crystal & symmetry & method & result \\
\hline
CaHf$_4$N$_6$ & No. 63 & r2SCAN & single-crystal elastic constant C44 127 GPa; single-crystal elastic constant C55 78.1 GPa; single-crystal elastic constant C66 115 GPa \\
AuBaSn$_3$ & No. 107 & r2SCAN & single-crystal elastic constant C11 81.4 GPa; single-crystal elastic constant C12 46.7 GPa; single-crystal elastic constant C13 40.1 GPa; single-crystal elastic constant C33 87.2 GPa; single-crystal elastic constant C44 27.2 GPa; single-crystal elastic constant C66 21.1 GPa \\
Cu$_5$FePd$_6$ & No. 65 & r2SCAN & single-crystal elastic constant C11 285 GPa; single-crystal elastic constant C12 75.2 GPa; single-crystal elastic constant C13 165 GPa; single-crystal elastic constant C22 288 GPa; single-crystal elastic constant C23 164 GPa; single-crystal elastic constant C33 198 GPa \\
CoIrRhV & No. 47 & r2SCAN & single-crystal elastic constant C11 412 GPa; single-crystal elastic constant C12 208 GPa; single-crystal elastic constant C13 191 GPa; single-crystal elastic constant C22 371 GPa; single-crystal elastic constant C23 184 GPa; single-crystal elastic constant C33 400 GPa \\
filled skutterudite Ru$_4$Sb$_{12}$Sr & - & r2SCAN & single-crystal elastic constant C11 194 GPa; single-crystal elastic constant C12 53.8 GPa; single-crystal elastic constant C44 43.0 GPa \\
Ca2MnGaO5 & Ima2 & r2SCAN+U & single-crystal elastic constant C11 193 GPa; single-crystal elastic constant C12 124 GPa; single-crystal elastic constant C13 100 GPa; single-crystal elastic constant C22 213 GPa; single-crystal elastic constant C23 74.5 GPa; single-crystal elastic constant C33 222 GPa \\
TcO3F & P21/c & r2SCAN+rVV10 & single-crystal elastic constant C44 20.1 GPa; single-crystal elastic constant C55 21.4 GPa; single-crystal elastic constant C66 21.6 GPa; single-crystal elastic constant C15 0.6 GPa; single-crystal elastic constant C25 -2.4 GPa; single-crystal elastic constant C35 -11.1 GPa \\
Ho$_2$Te$_5$ & No. 63 & r2SCAN+rVV10 & single-crystal elastic constant C11 105 GPa; single-crystal elastic constant C12 16.0 GPa; single-crystal elastic constant C13 71.7 GPa; single-crystal elastic constant C22 77.4 GPa; single-crystal elastic constant C23 16.5 GPa; single-crystal elastic constant C33 105 GPa \\
LuNa$_5$O$_{16}$W$_4$ & No. 88 & r2SCAN & single-crystal elastic constant C11 96.1 GPa; single-crystal elastic constant C12 39.9 GPa; single-crystal elastic constant C13 41.4 GPa; single-crystal elastic constant C33 81.8 GPa; single-crystal elastic constant C44 22.8 GPa; single-crystal elastic constant C66 23.1 GPa \\
BiIn$_2$S$_4$ & No. 74 & r2SCAN+rVV10 & single-crystal elastic constant C44 13.3 GPa; single-crystal elastic constant C55 6.4 GPa; single-crystal elastic constant C66 9.5 GPa \\
O$_5$SrTe$_2$ & No. 14 & r2SCAN & single-crystal elastic constant C44 13.9 GPa; single-crystal elastic constant C55 19.4 GPa; single-crystal elastic constant C66 4.5 GPa; single-crystal elastic constant C15 -16.5 GPa; single-crystal elastic constant C25 -1.6 GPa; single-crystal elastic constant C35 -1.0 GPa \\
LaMgN$_3$ & No. 2 & r2SCAN & single-crystal elastic constant C44 39.0 GPa; single-crystal elastic constant C55 71.3 GPa; single-crystal elastic constant C66 61.0 GPa; single-crystal elastic constant C14 -5.0 GPa; single-crystal elastic constant C15 -10.3 GPa; single-crystal elastic constant C16 -2.7 GPa \\